DFT results

r²SCAN gives YbHfO3 (Pnma) a cell volume V (Z = 4) of 254.0 Å³.

r2SCAN+rVV10 gives cubic CsMgNbO4 (#216) a cell volume V of 647.1 Å³ and a number of formula units Z of 4.

r2SCAN+D3(BJ)-ATM predicts that rhombohedral YScCS (#160) has a cell volume V (hexagonal axes, 12 atoms) of 203.5 Å³.

r²SCAN predicts that Si3As4 (P63/m) has a cell volume V of 346.8 Å³ and a number of formula units Z of 2.

LDA gives NaGaSi (P4/nmm) a cell volume V of 119.9 Å³, a number of atoms in the cell of 6 and a volume per atom of 19.98 Å³.

r²SCAN gives InAlSe3 (R3m) a cell volume V (hexagonal axes) of 393.9 Å³ and a number of formula units Z of 3.

GGA-PBE predicts that rhombohedral Pr2Ni17B3 (#166) has a cell volume V (hexagonal axes) of 805.9 Å³ and a number of formula units Z of 3.

GGA-PBEsol predicts that triclinic Sn2S3Se (#1) has a cell volume V of 170.4 Å³ and a number of atoms in the cell of 6.

GGA-PBEsol gives BaPt2As (I-42d) a cell volume V of 432.7 Å³ and a number of formula units Z of 4.

HSE06 predicts that CoSn-type RhPb has a cell volume V (Z = 3) of 123.7 Å³.

HSE06 predicts that triclinic HfTiTa8Mo2 (#2) has a cell volume V of 214.6 Å³, a number of formula units Z of 1 and a volume per atom of 17.89 Å³.

r²SCAN gives cubic MgNbIrZn (#216) a cell volume V (Z = 4) of 245.0 Å³.